DFT results

Pb2IF3 in Cmcm was studied in r2SCAN, where its volume of the conventional unit cell equals 591.1 Å³ and its number of formula units Z equals 4.